Calculated properties

With DFT (r2SCAN), we obtain for Cu₆Pt₅ (P1, triclinic) a unit cell volume (11 atoms) of 147.3 Å³.
With r²SCAN+D4, we obtain for hexagonal La₂O₃ (P3̄m1, trigonal) a volume of the unit cell of 81.49 Å³ and a number of formula units Z of 1.
With PET-OMat-S (machine-learned potential), we obtain for LaZn5 (P6/mmm) a volume of the conventional unit cell of 110.3 Å³, a number of formula units Z of 1 and a volume per atom of 18.39 Å³.
Calculations on TlSnCsCl₆ (P312, trigonal) with DFT (PBEsol) yield a unit cell volume (Z = 1) of 328.5 Å³ and a volume per atom of 36.50 Å³.